MgCd$_3$O$_4$ [#221]
functional: DFT (PBE)
cell volume: 102.2 Å³
number of formula units Z: 1

Ca2AuP [R3m]
functional: DFT (PBEsol)
conventional cell volume (hexagonal axes, Z = 3): 310.9 Å³

MgZn$_2$O$_3$ [#156]
functional: r2SCAN meta-GGA
conventional cell volume (6 atoms): 71.03 Å³
volume per atom: 11.84 Å³

BAl2N3 [P-3m1]
functional: DFT (PBEsol)
unit cell volume (6 atoms): 43.71 Å³

Cr3Au9B5 [Amm2]
functional: DFT (PBE)
unit cell volume: 488.6 Å³
number of atoms in the cell: 34
volume per atom: 14.37 Å³

BaCu [#194]
functional: PET-OMAD-S (machine-learned potential)
unit cell volume (Z = 4): 271.0 Å³

hexachlorobenzene (C$_6$Cl$_6$)
functional: r²SCAN+D3(BJ)-ATM
volume of the conventional unit cell: 451.5 Å³
number of atoms in the cell: 24

Fe4Co [Fmmm]
functional: PET-OMat-S (machine-learned potential)
cell volume (20 atoms): 229.0 Å³

HfCoB3 [Cmcm]
functional: r²SCAN+rVV10
conventional cell volume (20 atoms): 180.7 Å³
volume per atom: 9.033 Å³

CrMn$_2$GaB$_4$ [#47]
functional: DFT (PBEsol)
unit cell volume (8 atoms): 67.20 Å³

CuLuK2I6 [Fm-3m, #225]
functional: DFT (PBEsol)
volume of the conventional unit cell (Z = 4): 1499 Å³

TiNb$_2$ [#164]
functional: r²SCAN+rVV10
volume of the conventional unit cell: 105.2 Å³
number of atoms in the cell: 6

LiNbPtHg [F-43m]
functional: PET-OMat-S (machine-learned potential)
cell volume V (16 atoms): 263.8 Å³
volume per atom: 16.49 Å³

Li$_2$O [#62]
functional: r2SCAN meta-GGA
volume of the conventional unit cell (Z = 4): 90.72 Å³
volume per atom: 7.560 Å³

Hf$_2$TiN$_2$ [#12]
functional: PET-OMat-S (machine-learned potential)
unit-cell volume (20 atoms): 263.0 Å³

Co$_2$CuAg$_4$Al [#99]
functional: MACE-MPA-0 (machine-learned potential)
unit cell volume (8 atoms): 119.1 Å³